## orthorhombic Co$_2$O(AsO$_4$) (Pnnm)
r2SCAN+U results
hull distance: 68 meV/atom
ρ: 4.40 g cm⁻³

## K3La2YO6 (C2/m)
DFT (r2SCAN) results
hull distance: 9 meV/atom
atomisation energy per atom: 5.54 eV atom⁻¹
ρ: 4.53 g cm⁻³

## tetragonal BaCuCm$_2$O$_5$ (P4/mbm)
DFT (r2SCAN) results
hull distance: 0.0 meV/atom
atomisation energy per atom: 5.87 eV atom⁻¹
ρ: 9.98 g cm⁻³
total magnetic moment: 0.00 μB per formula unit
E$_{form}$ (SOC): -2.782 eV atom⁻¹

## C10H19Br2N3 (P21)
r2SCAN+rVV10 results
hull distance: 118 meV/atom
atomisation energy per atom: 4.29 eV atom⁻¹
ρ: 1.66 g cm⁻³

## K3AgMg2Cl9 (C2/m)
r2SCAN+rVV10 results
hull distance: 59 meV/atom
atomisation energy per atom: 3.33 eV atom⁻¹
ρ: 2.66 g cm⁻³

## Ac3Al2TiO9 (C2/m)
r2SCAN+U results
hull distance: 7 meV/atom
ρ: 8.54 g cm⁻³
E$_{form}$ (SOC): -3.634 eV atom⁻¹

## triclinic C$_{13}$H$_{11}$Cl$_2$NO$_2$S (P$\bar{1}$)
r2SCAN+rVV10 results
hull distance: 275 meV/atom
atomisation energy per atom: 4.90 eV atom⁻¹
ρ: 1.65 g cm⁻³

## trigonal rubidium cadmium iridium chloride (RbCdIrCl$_6$) (P312)
r2SCAN+rVV10 results
hull distance: 33 meV/atom
atomisation energy per atom: 3.28 eV atom⁻¹
ρ: 3.84 g cm⁻³
E$_{form}$ (SOC): -1.331 eV atom⁻¹

## Rb4K2Fe2O5 (C2/m)
r2SCAN+U results
hull distance: 0.0 meV/atom
ρ: 3.65 g cm⁻³

## Cs2ThBr4Cl2 (C2/m)
r2SCAN+rVV10 results
hull distance: 14 meV/atom
atomisation energy per atom: 4.06 eV atom⁻¹
ρ: 4.47 g cm⁻³
E$_{form}$ (SOC): -2.233 eV atom⁻¹

## monoclinic Na$_3$PaGe$_2$Te$_6$ (C2/m)
r2SCAN+rVV10 results
hull distance: 17 meV/atom
atomisation energy per atom: 3.54 eV atom⁻¹
ρ: 5.59 g cm⁻³
E$_{form}$ (SOC): -0.757 eV atom⁻¹

## orthorhombic silver platinum gallium oxide (AgPtGaO$_4$) (Imma)
DFT (r2SCAN) results
hull distance: 46 meV/atom
atomisation energy per atom: 4.29 eV atom⁻¹
ρ: 8.57 g cm⁻³
E$_{form}$ (SOC): -1.046 eV atom⁻¹